| crystal | symmetry | method | result |
|---|---|---|---|
| Y8S7 | Fm-3m | r2SCAN | shear modulus G 45.6 GPa; E 117 GPa; ν 0.28; mass density 4.66 g/cm3; bulk modulus (K) 90.5 GPa; Ranganathan–Ostoja-Starzewski anisotropy index 1.6 |
| Y₃AlO | Cmcm, No. 63 | r2SCAN | shear modulus G 55.0 GPa; E 134 GPa; ν 0.22; mass density 4.75 g/cm3; bulk modulus (K) 80.5 GPa; Ranganathan–Ostoja-Starzewski anisotropy index 0.14 |
| Y6BiO12 | R-3 | r2SCAN | shear modulus G 72.7 GPa; E 188 GPa; ν 0.29; mass density 5.86 g/cm3; bulk modulus (K) 153 GPa; Ranganathan–Ostoja-Starzewski anisotropy index 0.05 |
| HgTaTe₂ | R3̄m, No. 166 | r2SCAN+rVV10 | shear modulus G 16 GPa; E 41 GPa |
| Cs₅NiO₂(O₂)₂ | P1, No. 1 | r2SCAN+U | shear modulus G 9 GPa; E 25 GPa |
| GaSbS₃ | Pnma, No. 62 | r2SCAN+rVV10 | shear modulus G 16.2 GPa; E 39.9 GPa; ν 0.23; mass density 4.20 g/cm3; bulk modulus (K) 22.2 GPa; Ranganathan–Ostoja-Starzewski anisotropy index 2.9 |
| Zn₄Sb₂O₉ | P3̄c1, No. 165 | r2SCAN | shear modulus G 62 GPa; E 165 GPa |
| YIrGa₂ | Cmcm, No. 63 | r2SCAN | shear modulus G 37.7 GPa; E 101 GPa; ν 0.34; mass density 9.56 g/cm3; bulk modulus (K) 96.3 GPa; Ranganathan–Ostoja-Starzewski anisotropy index 2.7 |
| Sc₆SnP₂S₃ | C2/m, No. 12 | r2SCAN | shear modulus G 57.3 GPa; E 142 GPa; ν 0.24; mass density 3.90 g/cm3; bulk modulus (K) 90.5 GPa; Ranganathan–Ostoja-Starzewski anisotropy index 0.50 |
| RbErMgCl₆ | P312, No. 149 | r2SCAN+rVV10 | shear modulus G 8 GPa; E 21 GPa |
| Sr₂SmCu₂GaO₇ | Ima2, No. 46 | r2SCAN | shear modulus G 63.3 GPa; E 163 GPa; ν 0.29; mass density 6.17 g/cm3; bulk modulus (K) 125 GPa; Ranganathan–Ostoja-Starzewski anisotropy index 0.15 |
| InSbSe | Pm, No. 6 | r2SCAN+rVV10 | shear modulus G 11 GPa; E 28 GPa |
| YMg₂Cu₉ | P6₃/mmc, No. 194 | r2SCAN | shear modulus G 46.4 GPa; E 123 GPa; ν 0.32; mass density 6.89 g/cm3; bulk modulus (K) 113 GPa; Ranganathan–Ostoja-Starzewski anisotropy index 0.05 |
| Ba₂Cu₂CoO₂S₂ | I4/mmm, No. 139 | r2SCAN | shear modulus G 42.8 GPa; E 110 GPa; ν 0.28; mass density 5.95 g/cm3; bulk modulus (K) 83.3 GPa; Ranganathan–Ostoja-Starzewski anisotropy index 0.21 |
| HfZr₂Rh₃ | P3̄m1, No. 164 | PBEsol | shear modulus G 18 GPa; E 53 GPa |
| C₁₆H₁₂ | P2₁/c, No. 14 | r2SCAN+rVV10 | shear modulus G 4.9 GPa; E 13.0 GPa; ν 0.32; mass density 1.30 g/cm3; bulk modulus (K) 11.5 GPa; Ranganathan–Ostoja-Starzewski anisotropy index 6.0 |
| Fe₅Ga | Cmmm, No. 65 | r2SCAN | shear modulus G 59 GPa |
| V₂ZnC MAX phase | - | r2SCAN | shear modulus G 110 GPa; E 273 GPa |
| FeAlO3 | Pna21 | r2SCAN+U | shear modulus G 91.1 GPa; E 237 GPa; ν 0.30; mass density 4.39 g/cm3; bulk modulus (K) 200 GPa; Ranganathan–Ostoja-Starzewski anisotropy index 0.09 |
| AgZnGaPo₃ | Cm, No. 8 | r2SCAN+rVV10 | shear modulus G 14 GPa; E 39 GPa |
| Sc₂BiTe | R3m, No. 160 | r2SCAN+rVV10 | shear modulus G 35.5 GPa; E 90.2 GPa; ν 0.27; mass density 6.72 g/cm3; bulk modulus (K) 64.7 GPa; Ranganathan–Ostoja-Starzewski anisotropy index 0.43 |
| ordered VW₀.₅Mo₀.₅ | Fm3̄m, No. 225 | r2SCAN | shear modulus G 63.4 GPa; E 175 GPa; ν 0.38; mass density 11 g/cm3; bulk modulus (K) 248 GPa; Ranganathan–Ostoja-Starzewski anisotropy index 1.2 |
| monoclinic double perovskite Sr₂HoNbO₆ | - | r2SCAN | shear modulus G 80.3 GPa; E 205 GPa; ν 0.27; mass density 6.28 g/cm3; bulk modulus (K) 151 GPa; Ranganathan–Ostoja-Starzewski anisotropy index 0.11 |
| Sc₄CO₂N | I4/mmm, No. 139 | r2SCAN | shear modulus G 152 GPa; E 361 GPa; ν 0.19; mass density 4.31 g/cm3; bulk modulus (K) 194 GPa; Ranganathan–Ostoja-Starzewski anisotropy index 0.01 |